First-principles data

crystal  symmetry  functional  remark  Br vacancy migration barrier along the lowest-energy path (HSE06) [eV]
Bi14PdBr16  P-1, No. 2  a search for hops corrected in HSE06 (with a learned potential, which alone relaxed some or all structures)  here with no correction for the supercell's size  0.59